HfTiAg10 in #139; HSE06; volume 18 Å³ per atom
Y2Ni5C3 in P4/mbm; r2SCAN; reflectance at 450 nm 40 %; reflectance at 550 nm 44 %; reflectance at 633 nm 51 %; reflectance at 650 nm 53 %
Pd3Cu7 in #12; r2SCAN; plasma frequency 6.11 eV; Fermi velocity vF (rms) 7.65 ×10⁵ m/s; resistivity–mean free path product (ρλ) 10.8 ×10⁻¹⁶ Ω m²; minimum plasma frequency 5.69 eV; maximum plasma frequency 6.56 eV; resistivity–mean free path product along the best axis 9.34 ×10⁻¹⁶ Ω m²
Sn4SiCGe4 in P1, at 1 GPa; PBEsol; volume 23 Å³ per atom
BaInCr2O8 in P-3; r2SCAN+U; magnetic moment per atom 0.1 μB per atom
β-TeO2 in #61; r2SCAN+rVV10; Vzz(Te) -49.4 ×10²¹ V/m²; η of the EFG at Te 0.26
Rb3PdH5 in #127, interstitial H, μi fixed by the host's decomposition phases; r2SCAN with HSE06 band edges; ΔEf(q = +1) with the Fermi energy at the VBM -0.94 eV; ΔEf(q = 0) with the Fermi energy at the VBM 1.35 eV; ΔEf(q = -1) with the Fermi energy at the VBM 3.77 eV
InGa3Al2P6 in #156; PBEsol (remark: without LO-TO splitting); highest-frequency Γ mode without LO–TO splitting 452 cm⁻¹